DFT results

1. Sc2CoGa (P4/mmm): r2SCAN energy above the ground-state hull 0.0 meV/atom, cohesive energy of the solid 4.44 eV atom⁻¹, Fermi-level density of states 0.40 per eV per atom, bare electronic specific heat coefficient γ 3.80 mJ/(mol K²), density ρ 5.25 g/cm³
2. CaLaGe (P-62m): r2SCAN energy above the ground-state hull 31 meV/atom, cohesive energy of the solid 4.02 eV atom⁻¹, Fermi-level density of states 0.21 per eV per atom, bare electronic specific heat coefficient γ 1.50 mJ/(mol K²), density ρ 4.79 g/cm³
3. Ba2Pd4Sn3As (P-4m2): r2SCAN energy above the ground-state hull 48 meV/atom, cohesive energy of the solid 4.06 eV atom⁻¹, Fermi-level density of states 0.49 per eV per atom, bare electronic specific heat coefficient γ 11.5 mJ/(mol K²), density ρ 7.87 g/cm³, spin-orbit-corrected formation energy per atom -0.746 eV atom⁻¹
4. La2CoRu (P21/m): r2SCAN energy above the ground-state hull 165 meV/atom, cohesive energy of the solid 4.80 eV atom⁻¹, Fermi-level density of states 0.67 per eV per atom, bare electronic specific heat coefficient γ 6.36 mJ/(mol K²), density ρ 7.33 g/cm³
5. CsCoNp2S4 (Cmcm): r2SCAN energy above the ground-state hull 52 meV/atom, cohesive energy of the solid 4.93 eV atom⁻¹, Fermi-level density of states 0.20 per eV per atom, bare electronic specific heat coefficient γ 3.76 mJ/(mol K²), density ρ 6.50 g/cm³, spin-orbit-corrected formation energy per atom -1.640 eV atom⁻¹
6. La8CoAu2 (C2/m): r2SCAN energy above the ground-state hull 44 meV/atom, cohesive energy of the solid 4.23 eV atom⁻¹, Fermi-level density of states 0.92 per eV per atom, bare electronic specific heat coefficient γ 23.9 mJ/(mol K²), density ρ 7.79 g/cm³, spin-orbit-corrected formation energy per atom -0.337 eV atom⁻¹
7. CaCuAu4Al2 (R-3m): r2SCAN energy above the ground-state hull 99 meV/atom, cohesive energy of the solid 3.81 eV atom⁻¹, Fermi-level density of states 0.35 per eV per atom, bare electronic specific heat coefficient γ 6.56 mJ/(mol K²), density ρ 10.69 g/cm³, spin-orbit-corrected formation energy per atom -0.467 eV atom⁻¹
8. La2Rh3AuAs4 (P-4m2): r2SCAN energy above the ground-state hull 50 meV/atom, cohesive energy of the solid 4.88 eV atom⁻¹, Fermi-level density of states 0.48 per eV per atom, bare electronic specific heat coefficient γ 11.3 mJ/(mol K²), density ρ 9.34 g/cm³, spin-orbit-corrected formation energy per atom -0.971 eV atom⁻¹